Formula; Space group; Functional; VB spin splitting [meV]; Coefficient α of the SOC-induced valence-band spin splitting [eV Å]; Conduction band spin-splitting energy [meV]; Conduction-band spin-splitting coefficient α [eV Å]
Zn2PbCs2S4; C2/m; r²SCAN+SOC; 0.00; 0.00; 0.00; 0.00
C16H14CdN4O2Se2; P21/c; r²SCAN+SOC; 0.00; 0.00; 0.00; 0.00
Au2CaGeSe2S2; C2; r²SCAN+SOC; 21; 0.20; 5; 0.27
C19H15NO3S; P-1; r²SCAN+SOC; 0.00; 0.00; 0.00; 0.00
nadorite (PbSbO2Cl); -; r²SCAN+SOC; 0.00; 0.00; 0.00; 0.00
C20H24N2O6; P-1; r²SCAN+SOC; 0.00; 0.00; 0.00; 0.00
YCaF5; C2/c; r²SCAN+SOC; 0.00; 0.00; 0.00; 0.00
Bi3Mg2Sr2; C2/m; r²SCAN+SOC; 0.00; 0.00; 0.00; 0.00